First-principles data

[r2SCAN+rVV10] C12H12ClFN2O3 (space group P-1): electrons per atom (filled shells, C 2p) = 2.6, band centre from the valence band top (filled shells, C 2p) = -5.39 eV, electrons per atom (filled shells, H 1s) = 0.7, band centre from the valence band top (filled shells, H 1s) = -5.82 eV, electrons per atom (filled shells, O 2p) = 4.5, band centre from the valence band top (filled shells, O 2p) = -4.28 eV
[r²SCAN] LaCu10Ag (space group No. 47): electrons per atom (filled shells, La 5d) = 2.5, band centre from the Fermi level (filled shells, La 5d) = -3.02 eV, electrons per atom (filled shells, La 4f) = 0.2, band centre from the Fermi level (filled shells, La 4f) = -2.42 eV, electrons per atom (filled shells, Cu 3d) = 9.8, band centre from the Fermi level (filled shells, Cu 3d) = -3.12 eV
[r2SCAN+rVV10] C8H6BrNS (space group No. 19): electrons per atom (filled shells, S 3p) = 3.8, band centre from the valence band top (filled shells, S 3p) = -3.71 eV, electrons per atom (filled shells, Br 4p) = 5.0, band centre from the valence band top (filled shells, Br 4p) = -2.87 eV
[r2SCAN+rVV10] RbC6HO4Cl2·2H2O (space group No. 14): electrons per atom (filled shells, Rb 4p) = 6.0, band centre from the valence band top (filled shells, Rb 4p) = -9.41 eV, electrons per atom (filled shells, H 1s) = 0.4, band centre from the valence band top (filled shells, H 1s) = -8.07 eV, electrons per atom (filled shells, C 2p) = 2.2, band centre from the valence band top (filled shells, C 2p) = -5.95 eV
[r2SCAN+rVV10] BaLaMnSe3 (space group No. 63): electrons per atom (filled shells, Ba 5p) = 6.0, band centre from the Fermi level (filled shells, Ba 5p) = -14.67 eV, electrons per atom (filled shells, La 5d) = 2.1, electrons per atom (filled shells, La 4f) = 0.2, band centre from the Fermi level (filled shells, La 4f) = -3.03 eV, electrons per atom (filled shells, Mn 3d) = 5.5
[r2SCAN+rVV10] BaAg2GeTe4 (space group No. 23): electrons per atom (filled shells, Ag 4d) = 9.9, band centre from the Fermi level (filled shells, Ag 4d) = -4.51 eV, electrons per atom (filled shells, Ba 5p) = 6.0, band centre from the Fermi level (filled shells, Ba 5p) = -14.05 eV, electrons per atom (filled shells, Ge 4s) = 1.4, band centre from the Fermi level (filled shells, Ge 4s) = -10.08 eV
[r²SCAN] RbNiUS4 (space group P21/m): electrons per atom (filled shells, Rb 4p) = 6.0, band centre from the Fermi level (filled shells, Rb 4p) = -10.91 eV, electrons per atom (filled shells, Ni 3d) = 8.5, band centre from the Fermi level (filled shells, Ni 3d) = -2.69 eV, electrons per atom (filled shells, U 6d) = 2.5, electrons per atom (filled shells, U 5f) = 2.8
[r²SCAN] Y3PtGe2 (space group No. 62): electrons per atom (filled shells, Y 4d) = 2.0, band centre from the Fermi level (filled shells, Y 4d) = -2.30 eV, electrons per atom (filled shells, Pt 5d) = 8.9, band centre from the Fermi level (filled shells, Pt 5d) = -3.97 eV, electrons per atom (filled shells, Ge 4s) = 1.4, band centre from the Fermi level (filled shells, Ge 4s) = -8.68 eV